At the r²SCAN level, Ti2IrPd (Fm-3m) shows a real relative permittivity (n² − k²) at 633 nm of 1.4 and an ε2 at 633 nm of 10.

According to revTPSS, monoclinic WMoZrO8 (Cm, #8) (at 6 gigapascals) has a volume of 12.9 Å^3/atom.

At the r²SCAN with spin–orbit coupling level, triclinic GaY5S9 (P-1, #2) shows a valence-band spin-splitting energy of 0.00 meV, a linear spin-splitting coefficient for holes of 0.00 eV Å, a spin splitting ΔCB of 0.00 meV and a conduction band spin splitting parameter αc of 0.00 eV Å.

According to HSE, BONH2 (P21/c) has a computed minimum direct band gap of 5.63 eV.

At the r²SCAN level, monoclinic NiSrN3 (C2/m, #12) shows an effective mass of electrons at an angle of 6° to the normal of the ab plane of 3.3 m0, an electron effective mass along the b axis of 3.5 m0 and an effective mass of electrons at an angle of 6° to the crystallographic a axis of 9.8 m0.

At the r²SCAN level, tetragonal Ni2CoV (P4/mmm, #123) shows a maximum ρλ over the transport axes of 14.4 ×10⁻¹⁶ Ω m² and a degree of transport spin polarisation of 48 %.

At the r²SCAN level, Mg2Ni3IrSi4 (P-4m2) shows a Vzz at the Mg nucleus of 0.65 ×10²¹ V/m², an EFG asymmetry (Mg) of 0.13, a magnitude of the Mg quadrupole coupling constant of 3.12 MHz and a highest nuclear quadrupole resonance frequency of magnesium of 0.932 MHz.

According to r²SCAN shifted to the HSE06 gap, triclinic ScSeS (P-1, #2) has a computed onset energy in excess of the band gap Eg of 0.05 eV, an energy at which direct absorption first reaches 10 per micrometre of 2.10 eV and an ideal solar cell efficiency for a 0.5 μm thick absorber with direct absorption only of 22.3 %.

At the GGA-PBEsol level, monoclinic ordered Si0.5Ge0.5O2 (Cc, #9) (+1.6% biaxial (001) strain at constant perpendicular cell length) shows a min. optical phonon freq. at Γ (imag. as negative) of 33.50 cm^-1, a mean high-frequency relative permittivity of 2.450 and a long-wavelength refractive index n∞ averaged over polarisation directions of 1.565.

According to r²SCAN with spin–orbit coupling, hexagonal argentous fluoride (P-6m2, #187) has a valence-band spin-splitting energy of 130 meV and a spin splitting ΔCB of 0.00 meV.

At the DFT-LDA level, cubic InRh2Ti (Fm-3m, #225) shows a min. optical phonon freq. at Γ (imag. as negative) of 146.3 cm^-1.

According to HSE, the vacancy-S pair (VSi–SSi) in c-elemental silicon (remark: shallow levels aren't counted) has a maximum stable charge of 1 e and a lowest stable charge state of -1 e.

At the r²SCAN+D3(BJ) level, triclinic ordered SnS1.5Se0.5 (P-1, #2) shows a distance from selenium to the furthest atom in its first coordination sphere of 2.685 Å.

At the MACE-MPA-0 (machine-learned potential) level, rhombohedral Zn2RhBa (R-3m, #166) shows a bulk modulus B0 of 48 GPa.

At the rMS-RPBEl level, trigonal Al5InP4As2 (P3m1, #156) shows a volume of 22.6 Å^3/atom.

At the r²SCAN level, tetragonal PdLa4 (I4/m, #87) shows a real relative permittivity (n² − k²) at 633 nm of -9.9 and an ε2 at 633 nm of 22.

According to MACE-MPA-0 (machine-learned potential), tetragonal CdPb6Te7 (I4/mmm, #139) has a min. optical phonon freq. at Γ (imag. as negative) of -52.61 cm^-1.

According to r²SCAN+rVV10, orthorhombic Ca3SbAs (Cmce, #64) has an electron band mass of 0.22 m0.

According to r²SCAN with HSE06 band edges, a substitutional Li impurity at the Mg site (LiMg) in normal spinel dimagnesium titanate (Fd-3m, #227) (remark: further charges may be stable) has a PL band width W(300 K) for electron capture by the 0 state of 0.70 eV.

At the r²SCAN+rVV10 level, tetragonal TlGeI2Br (I4cm, #108) shows a 5p-projected electron count per I site in the occupied bands of 5.2, an occupied I 5p band centre relative to the VBM of -2.79 eV, a 4p-projected electron count per Br site in the occupied bands of 5.3 and an occupied Br 4p band centre relative to the VBM of -3.34 eV.

According to r²SCAN+SOC, orthorhombic AuPt3 (110) (Pmmm, #47) (9.1 Å thick film) has a γ_surf of 1.46 J/m^2.

According to r²SCAN, cubic ZnNbTi2 (310) (F-43m, #216) has a γ_surf of 1.89 J/m^2.

According to r²SCAN shifted to the HSE06 gap, YCuMg30O32 (P4/mmm) has an energy at which direct absorption first reaches 1 per micrometre of 4.97 eV, a computed onset energy in excess of the band gap Eg of 1.61 eV, an energy at which direct absorption first reaches 10 per micrometre of 7.24 eV, an α_direct at λ = 589 nm of 0.00 per μm and an ideal solar cell efficiency for a 0.5 μm thick absorber with direct absorption only of 0.1 %.

According to r²SCAN, rhombohedral Hf5Ga2N3 (R-3m, #166) (remark: metallic, and in good metals electrons carry most of the heat) has a Pugh's ratio B/G of 1.53, a longitudinal elastic wave velocity (vl) of 5.34 km/s, a transverse elastic wave velocity vt of 3.16 km/s, a mean acoustic wave velocity of 3.50 km/s, a ΘD of 426 K and a κ_min of 1.1 W/m·K.